S_i migration in zinc blende gallium arsenide (neutral charge state) was studied in hybrid DFT (HSE06), where its barrier to long-range migration in 3D equals 0.87 eV. Ag_i migration in AgTbBaTe3 (space group Cmcm) (ion charge: 1, path: the easiest) was studied in r2SCAN+rVV10 on a learned potential's paths, where its activation barrier for hopping equals 0.72 eV. Within DFT (r2SCAN), S migration by the vacancy mechanism in HfSiO4 (space group I41/amd) (zircon-type, on O's site, paired with a vacancy of O, charge +2) is found to have an E_mig for 3D diffusion of 2.47 eV. Within DFT (r2SCAN), C migration by the vacancy mechanism in Si2N2O (orthorhombic, on N's site, paired with a vacancy of N, charge 0) (remark: this method missed its lab check) is found to have an energy barrier to migration along [0 0 1] of 5.32 eV. Within r2SCAN on a learned potential's paths, Sn migration by the interstitial mechanism in alpha-Sn (space group Fd-3m) (path: the easiest) is found to have an activation barrier for hopping of 0.43 eV. Ru_i migration in zinc blende aluminum arsenide (2+ charge state) was studied in DFT (r2SCAN) (remark: At the highest saddle the closed shell isn't the lowest electronic state; If the spin changes on the way, to 2 unpaired electrons, the barrier in r2SCAN in the smaller cell could be as low as 2.23 eV; If the spin changes on the way, to 4 unpaired electrons, the barrier in r2SCAN could be as low as 2.14 eV; If the spin changes on the way, to 4 unpaired electrons, the barrier in HSE06 could be as low as 2.14 eV), where its E_mig for 3D diffusion equals 2.38 eV. Within hybrid DFT (HSE06), Pd migration by the interstitial mechanism in GeO2 (space group P42/mnm) (rutile, charge +2) is found to have a migration energy (Em) parallel to [0 0 1] of 0.89 eV. Cl_i migration in zinc blende cadmium telluride (1+ charge state) was studied in hybrid DFT (HSE06) (remark: this method missed its lab check), where its barrier to long-range migration in 3D equals 0.66 eV. S migration by the interstitial mechanism in BN (hexagonal, charge -2) was studied in RPA+ on r2SCAN's orbitals (remark: this method missed its lab check), where its activation energy for migration in the (0 0 1) plane equals 0.89 eV. O_i migration in Ti6O (space group P-31c) (path: the easiest) was studied in r2SCAN on a learned potential's paths, where its activation barrier for hopping equals 2.28 eV. O migration by the vacancy mechanism in T′-La2CuO4 (space group I4/mmm) (charge: -2, path: the easiest) was studied in r2SCAN on a learned potential's paths, where its activation barrier for hopping equals 0.79 eV. Within RPA+ on r2SCAN's orbitals, Ge migration by the interstitial mechanism in ZnTe (zinc-blende, charge +2) (remark: this method missed its lab check) is found to have a barrier to long-range migration in 3D of 1.32 eV. Vacancy-mediated Si diffusion on the Al sublattice in corundum alumina (2- charge state) was studied in hybrid DFT (HSE06), where its (0 0 1) in-plane migration barrier equals 2.39 eV and its highest transition-state energy among solute hops equals 2.39 eV. Within r2SCAN+rVV10 on a learned potential's paths, As_i migration in AuBaAs (space group P63/mmc) (path: the easiest) is found to have an activation barrier for hopping of 0.36 eV. Within hybrid DFT (HSE06), N_i migration in 4H-silicon carbide (1- charge state) (remark: this method missed its lab check) is found to have an activation energy for migration in the (0 0 1) plane of 2.68 eV. Vacancy-mediated Mg diffusion on the Zn sublattice in wurtzite zinc oxide (2- charge state) was studied in RPA+ on r2SCAN's orbitals (remark: this method missed its lab check), where its activation energy for migration in the (0 0 1) plane equals 1.10 eV.